Computed values

Na2TlPO4 (I-42m) by MACE-MPA-0 (machine-learned potential) (remark: without LO-TO splitting) => highest-frequency Γ mode without LO–TO splitting 913 1/cm
orthorhombic Li2CuF6 (Pnnm, no. 58) by DFT (r2SCAN) => formation energy -2.16 eV/atom
Zn9Mn3(PO4)8 (P-1) by r²SCAN+U => P–O nearest-neighbor distance 1.52 Å, Zn–O nearest-neighbor distance 1.93 Å, Mn–O nearest-neighbor distance 2.08 Å
wurtzite-derived Mg2PN3, Nd(Mg) defect, in the growth that favours it most by r²SCAN with HSE06 band edges => defect formation energy at the valence band maximum (q = +1) -0.15 eV, defect formation energy at the valence band maximum (q = 0) 3.88 eV, defect formation energy at the valence band maximum (q = -1) 7.99 eV, defect formation energy at the valence band maximum (q = -2) 13.22 eV, defect formation energy at the valence band maximum (q = -3) 17.84 eV
Al on CdSe(0001) by r²SCAN with HSE06 band edges (remark: this method failed a lab check: a barrier's change between two contacts on one III–V crystal; this method failed a lab check: a barrier's change between two nitrides or other such compounds on Si or Ge) => barrier height Φ_Bn -0.38 eV, barrier height Φ_Bp 1.79 eV; vs measured: Al on CdSe: Schottky barrier for electrons 0.36 eV (n-type)
monoclinic C10H12N4O4 (P2_1, no. 4) by r²SCAN+rVV10 => energy spacing of the two uppermost valence bands 0.01 eV
orthorhombic ordered BeTe0.25Se0.75 (Amm2, no. 38) by GW (G0W0 from HSE06) => computed E_gap 3.71 eV
alpha-quartz SiO2 (P3221), C on O's site next to interstitial Cu by PBE0 (remark: the host may rearrange around C_O–Cu_i(-3); C_O–Cu_i(-3) may not be converged) => transition level ε(-1/-3) measured from the VBM 7.87 eV
rhombohedral ordered Hg0.2Mg0.8Se0.4Te0.6 (R3m, no. 160) by hybrid DFT (HSE06) => computed E_gap 1.56 eV
Ca3Rh2Cu (P4/mmm) by DFT (r2SCAN) => 11 component of the elastic stiffness tensor in Voigt notation 96.5 GPa, 12 component of the elastic stiffness tensor in Voigt notation 37.5 GPa, 13 component of the elastic stiffness tensor in Voigt notation 49.3 GPa, 33 component of the elastic stiffness tensor in Voigt notation 82.9 GPa, 44 component of the elastic stiffness tensor in Voigt notation 33.4 GPa, 66 component of the elastic stiffness tensor in Voigt notation 27.3 GPa
hexagonal BaGaGe (P6_3/mmc, no. 194), Sr(Ba) defect (site 2 of 2), 1 in 12 by DFT (r2SCAN) => ΔE_sub 0.12 eV
luzonite-type Ga0.75Al0.25As by DFT (r2SCAN) (remark: signs depend on the cell's orientation) => piezoelectric stress coefficient e14 -0.19 C m⁻²
tetragonal Ba2RhZn3Sn4 (P-4m2, no. 115) by DFT (r2SCAN) => ε_1 at 633 nm -5.7, optical dielectric constant (imaginary part, 633 nm) 18
orthorhombic ordered Mg0.5Cd0.5Se (Amm2, no. 38) by DFT (PBEsol) => transverse wave speed c_T in a polycrystalline solid 1.514 km/s, θ_D from the mean sound velocity 166.1 K
tetragonal Lu3Ru2Cu (P4/mmm, no. 123) by DFT (r2SCAN) => ε_1 at 633 nm -0.18, optical dielectric constant (imaginary part, 633 nm) 13
Sb4Se3S3 (Pmc21), Ni on Sb's site, site 2b at 0.5 0.42 0.94 by r²SCAN+rVV10 with HSE06 band edges => zero-phonon line energy E_ZPL for capture of an electron by the defect with charge +1 0.85 eV, Franck-Condon shift d_FC for capture of an electron by a center of charge +1 0.88 eV, mean energy of the phonons coupled to electron capture by a center of charge +1 16 meV, lower-bound Huang-Rhys factor for capture of an electron by the defect with charge +1 54.5, classical electron capture barrier ΔE_b (initial charge +1) 0.00 eV
KCr3Te3 (P63/m) by DFT (r2SCAN) => Cr-projected spin moment magnitude from a calculation with spin-orbit coupling 3.47 μ_B
monoclinic Cu3AsO2Se2 (C2, no. 5) by hybrid DFT (HSE06) => computed E_gap 0.00 eV
trigonal CaRhF6 (P312, no. 149) by DFT (r2SCAN) => mean atoms-in-molecules (AIM) basin volume for Ca 12.1 Å3, mean atoms-in-molecules (AIM) basin volume for Rh 10.4 Å3, mean atoms-in-molecules (AIM) basin volume for F 15.2 Å3
In3GaAs4 (Pmm2) by PET-MAD-S 1.6 (machine-learned potential) => formation energy -0.38 eV/atom
cubic KPCl6 (F-43m, no. 216) by hybrid DFT (HSE06) => computed E_gap 2.41 eV
rhombohedral K8H3Cl4F (R-3m, no. 166) by r²SCAN + SOC => valence-band spin splitting Δ_v 0.00 meV, valence-band spin-splitting strength α_v 0.00 eV Å, magnitude of the conduction-band spin splitting 0.00 meV, CB spin-splitting coefficient α 0.00 eV Å
CsRbTl2Br8 (I-4) by hybrid DFT (HSE06) => computed minimum vertical gap between the valence and conduction bands 2.98 eV, computed E_gap with SO coupling 2.86 eV, computed SOC-corrected minimum direct gap 2.86 eV
amorphous Si68H24C8 (density 2.357 g/cm³) by r²SCAN+rVV10 (remark: a learned potential made the glass) => E 109.829 GPa, mean coordination number 4.004, mean bond length 2.275 Å, energy of formation ΔE_f 0.206 eV/atom, pressure (p) 5.806 GPa
triclinic CsFePO4·6H2O (P1, no. 1) by r²SCAN+U => zz component of the P electric-field-gradient tensor in its principal axis system -0.154 ×10²¹ V/m², quadrupole asymmetry parameter for phosphorus 0.82
monoclinic Ca4ZnIn (C2/c, no. 15) by DFT (r2SCAN) => Im ε_inter at ħω = 3 eV 4.0, Im ε_inter at ħω = 5 eV 3.6
monoclinic AgZnAlTe3 (Cm, no. 8) by r²SCAN+rVV10 (remark: doubtful) => harmonic mean of the directional hole effective masses 0.629 m₀
MoSiGe (P3212), at 9 GPa by PET-OMat-S+D3(BJ) (machine-learned potential) => lowest Γ-point phonon frequency excluding acoustic modes (imaginary reported as negative) 153.3 1/cm
TlAgCuBr3 (P21/m) by r²SCAN + SOC => valence-band spin splitting Δ_v 0.00 meV, valence-band spin-splitting strength α_v 0.00 eV Å, magnitude of the conduction-band spin splitting 0.00 meV, CB spin-splitting coefficient α 0.00 eV Å
rhombohedral ordered Hg0.25Cd0.75Cl2 (R-3m, no. 166), O(Cl) defect, site 18h at 0.16 0.84 0.58, in equilibrium with the phases into which the crystal would decompose by r²SCAN+rVV10 with HSE06 band edges => defect formation energy at the valence band maximum (q = +2) 0.92 eV, defect formation energy at the valence band maximum (q = +1) 0.96 eV, defect formation energy at the valence band maximum (q = 0) 2.12 eV, defect formation energy at the valence band maximum (q = -1) 3.79 eV
monoclinic Sr2Sc3InO8 (Cm, no. 8), +2.25% biaxial strain in the (100) plane by DFT (PBEsol) => lowest Γ-point phonon frequency excluding acoustic modes (imaginary reported as negative) 76.92 1/cm
LaPd (Cmcm) by DFT (r2SCAN) (remark: without LO-TO splitting) => highest-frequency Γ mode without LO–TO splitting 120 1/cm